DFT results

According to r2SCAN+rVV10, Cd2BrCl3 [Pm] has a conduction-band mass along the layers of 0.35 m_e, an electron density-of-states effective mass of 0.35 m_e, a 300 K effective density of conduction-band states N_C of 5.3e+18 per cm³, an energy difference between the first and second conduction bands of 0.77 eV, a hole eff. mass of 2.0 m_e and an in-plane m_h* of 1.6 m_e.
At the r2SCAN+rVV10 level, SnPuBr6 [C2/m] shows a conduction-band mass along the layers of 8.5 m_e, an electron density-of-states effective mass of 7.4 m_e, a 300 K effective density of conduction-band states N_C of 5.1e+20 per cm³, an energy separation to the next conduction band of the same spin of 0.10 eV, a hole eff. mass of 3.0 m_e and an in-plane m_h* of 2.4 m_e.
According to r2SCAN+rVV10, ZnAgBr3 [C2/m] has a conduction-band mass along the layers of 0.31 m_e, an electron density-of-states effective mass of 0.29 m_e, a 300 K effective density of conduction-band states N_C of 4e+18 per cm³, an energy difference between the first and second conduction bands of 1.31 eV, a hole eff. mass of 1.8 m_e and an in-plane m_h* of 1.2 m_e.
At the r2SCAN+rVV10 level, germanium monoxide [Pca21] shows a conduction-band mass along the layers of 1.1 m_e, an electron density-of-states effective mass of 1.8 m_e, a 300 K effective density of conduction-band states N_C of 6.1e+19 per cm³, an energy difference between the first and second conduction bands of 0.00 eV, a hole eff. mass of 0.96 m_e and an in-plane m_h* of 1.5 m_e.
According to r2SCAN+rVV10, GeSeS [Pmm2] has a conduction-band mass along the layers of 0.27 m_e, an electron density-of-states effective mass of 0.30 m_e, a 300 K effective density of conduction-band states N_C of 4.1e+18 per cm³, an energy difference between the first and second conduction bands of 1.00 eV, a hole eff. mass of 0.72 m_e and an in-plane m_h* of 0.48 m_e.
According to r2SCAN+rVV10, Mg(H2PO4)2·2H2O [P21/c] has a conduction-band mass along the layers of 0.50 m_e, an electron density-of-states effective mass of 0.50 m_e, a 300 K effective density of conduction-band states N_C of 8.8e+18 per cm³, an energy difference between the first and second conduction bands of 1.48 eV, a hole eff. mass of 16 m_e and an in-plane m_h* of 16 m_e.
According to r2SCAN+rVV10, PtOF2 [Pca21] has a conduction-band mass along the layers of 1.8 m_e, an electron density-of-states effective mass of 2.2 m_e, a 300 K effective density of conduction-band states N_C of 8e+19 per cm³, an energy difference between the first and second conduction bands of 0.06 eV, a hole eff. mass of 10 m_e and an in-plane m_h* of 8.2 m_e.
According to r²SCAN, SrEuCN2I2 [Cm] has a conduction-band mass along the layers of 0.73 m_e, an electron density-of-states effective mass of 0.54 m_e, a 300 K effective density of conduction-band states N_C of 1e+19 per cm³, an energy separation to the next conduction band of the same spin of 0.23 eV, an energy separation to the opposite-spin conduction band minimum of 0.19 eV and a hole DOS mass m_dh of 24 m_e.